[r²SCAN] Sr₂BiRuO₆ (space group P2₁/c, #14): unit cell volume (Z = 2) = 285.0 Å³
[vdW-DF-cx] CaBi2Te4 (space group R-3m): volume of the conventional unit cell (hexagonal axes) = 702.7 Å³, number of formula units Z = 3
[r²SCAN] BaSrTe₂ (space group P4/mmm, #123): unit cell volume (4 atoms) = 164.4 Å³, volume per atom = 41.09 Å³
[r²SCAN] GaAlB3N5 (space group R3m): volume of the unit cell (hexagonal axes, 30 atoms) = 236.1 Å³, volume per atom = 7.869 Å³
[PET-OMAD-S (machine-learned potential)] HgZnSn₂Sb₄ (space group I-4, #82): volume of the unit cell = 519.7 Å³, number of formula units Z = 2
[optB88-vdW] Pb₂ZrTaO₆ (space group P4/mmm, #123): cell volume V (Z = 1) = 142.3 Å³, volume per atom = 14.23 Å³
[PBEsol] Mg₅S₃Te₂ (space group Immm, #71): unit-cell volume = 413.7 Å³, number of atoms in the cell = 20
[r²SCAN] MgPtGe (space group Pnma, #62): cell volume V = 206.2 Å³, number of atoms in the cell = 12
[optPBE-vdW] Pt₂AgAuGa₄ (space group Pm, #6): unit cell volume (8 atoms) = 141.0 Å³, volume per atom = 17.63 Å³
[PET-OMat-S (machine-learned potential)] Ti₃Pd₅ (space group P4/mmm, #123): unit cell volume = 125.4 Å³, number of formula units Z = 1, volume per atom = 15.68 Å³
[MACE-MPA-0+D3(BJ) (machine-learned potential)] KYTi2O6 (space group I-42m): unit cell volume = 228.7 Å³, number of atoms in the cell = 20, volume per atom = 11.44 Å³
[optB88-vdW] ReMoP₂I₂ (space group Pmc2₁, #26): unit cell volume = 285.0 Å³, number of atoms in the cell = 12
[PBEsol] U2RhC2 (space group I4/mmm): unit cell volume (Z = 2) = 144.0 Å³
[SOGGA] MgCN2 (space group R-3m): cell volume V (hexagonal axes, 12 atoms) = 129.3 Å³
[PBEsol] Sr₂Ca₃Zn₂ (space group C2/m, #12): cell volume V = 486.4 Å³, number of formula units Z = 2
[PBEsol] CoAl₃ (space group P4/mmm, #123): volume of the conventional unit cell = 55.71 Å³, number of formula units Z = 1, volume per atom = 13.93 Å³
[PBE] B2 ZrRu: unit cell volume (2 atoms) = 35.10 Å³
[r²SCAN] Li₆Ir₇Al₁₆ (space group Fm-3m, #225): unit-cell volume (116 atoms) = 1793 Å³
[MACE-MPA-0 (machine-learned potential)] Pt₄PdNi₅ (space group P4/mmm, #123): unit-cell volume (10 atoms) = 133.6 Å³, volume per atom = 13.36 Å³
[PBEsol] WOs₂Ga (space group P4/mmm, #123): unit cell volume = 56.82 Å³, number of formula units Z = 1
[HSE06] Sn₃SiGe (space group R3m, #160): volume of the conventional unit cell (hexagonal axes) = 878.5 Å³, number of formula units Z = 6, volume per atom = 29.28 Å³
[PET-OMAD-S (machine-learned potential)] Y₃InO (space group Pm-3m, #221): conventional cell volume (5 atoms) = 105.6 Å³, volume per atom = 21.11 Å³
[r²SCAN+rVV10] CrB-type VB (space group Cmcm, #63): conventional cell volume (8 atoms) = 71.44 Å³
[r²SCAN+rVV10] HgAlBr₄ (space group P-1, #2): unit cell volume (Z = 2) = 369.1 Å³
[PET-OMat-S+D3(BJ) (machine-learned potential)] Al5As4Bi (space group I-4): unit cell volume = 487.1 Å³, number of atoms in the cell = 20
[r²SCAN] Mg₁₆Co₁₅Ge₁₆As (space group I-42m, #121): unit-cell volume = 1491 Å³, number of atoms in the cell = 96
[HSE06] CsRbCaBrI3 (space group Imm2): cell volume (Z = 2) = 670.2 Å³
[HISS] CuPO₂ (space group I-42d, #122) (remark: doubtful: it relaxed to a cell whose proportions differ from the given one's by over 8%): volume of the conventional unit cell (Z = 4) = 192.3 Å³
[HSE06] NaCuAsO₄ (space group I-4, #82): unit-cell volume (14 atoms) = 199.8 Å³
[HSEsol] Ta5WCo6 (space group Immm) (remark: doubtful: a missing or small moment may come from starting with too little spin, or none): unit cell volume (Z = 2) = 320.9 Å³
[r²SCAN] Ba3Ga2HfO8 (space group P-3m1): unit cell volume (Z = 1) = 218.4 Å³, volume per atom = 15.60 Å³
[r²SCAN] Sc₃Cu₂Zn (space group P4/mmm, #123): unit-cell volume = 104.7 Å³, number of atoms in the cell = 6